Computed values

Task: estimate the PBEsol+DMFT result for ScNi<sub>4</sub>In (space group F-43m).
Answer: Sommerfeld constant 13.932 mJ/(mol K²)

Task: estimate the PBEsol+DMFT result for BaPd<sub>2</sub>Sb<sub>2</sub> (space group I4/mmm) (+3.6% axial strain along [100] at fixed cross-section).
Answer: Sommerfeld constant 4.970 mJ/(mol K²)

Task: estimate the PBEsol+DMFT result for CrNi3As2 (space group Ibam).
Answer: Sommerfeld constant 37.230 mJ/(mol K²)

Task: estimate the PBEsol+DMFT result for B2 nickel monoaluminide (NiAl) (sheared by +6.75% between the [001] and [110] axes).
Answer: Sommerfeld constant 1.982 mJ/(mol K²)